First-principles data

## PbSnSr2O6 (space group I4/m)
SevenNet-0 (machine-learned potential) results
unit cell volume (20 atoms): 291.8 Å³
volume per atom: 14.59 Å³